| crystal | symmetry | method | result |
|---|---|---|---|
| LaCeCu2O2Se2 | P4mm | r2SCAN meta-GGA | per-atom electron population of the occupied Ce(4f) states 1.2; centroid of the occupied Ce 4f PDOS (E_VBM = 0) -0.53 eV; per-atom electron population of the occupied Cu(3d) states 9.8; centroid of the occupied Cu 3d PDOS (E_VBM = 0) -3.07 eV; per-atom electron population of the occupied O(2p) states 4.7; centroid of the occupied O 2p PDOS (E_VBM = 0) -4.71 eV |
| GaNiSc | P-62m | PET-OMat-S (machine-learned potential) | ΔEf -0.67 eV per atom |
| Co2CsSe2 | I4/mmm | r2SCAN meta-GGA | magnetic moment per atom 0.00 μ_B/atom |
| MoTiGe4 | C2/m | r2SCAN meta-GGA | per-atom electron population of the occupied Ge(4p) states 2.6; centroid of the occupied Ge 4p PDOS (EF = 0) -3.72 eV |